Formula & Symmetry & Case & Method & Remark & Result \\
\hline
ScVNi$_2$Sn$_2$ & #31 & - & DFT-r2SCAN & - & shear modulus 67.8 GPa; Young's modulus 172 GPa; Poisson ratio 0.27; density 7.11 g/cm³; hydrostatic bulk modulus 125 GPa; universal anisotropy index 0.03 \\
tetragonal BaTe$_2$ (101)/orthorhombic LaYO$_3$ (110) heterojunction & - & - & r2SCAN+rVV10 with HSE06 band edges & - & valence offset (film less substrate) 2.09 eV; conduction offset (film less substrate) -3.18 eV \\
glassy Y$_2$O$_3$ & - & interstitial N & DFT-HSE06 & this method missed its lab check; a learned potential made the glass & standard deviation over sites of the vertical level above valence band (charge -3 to -2) 0.30 eV \\
film of rock-salt MgO (100) on cubic CoCr$_2$O$_4$ (100) & - & - & r2SCAN+rVV10 & - & shortest distance across 1.98 Å; interface dipole -1.07 eV \\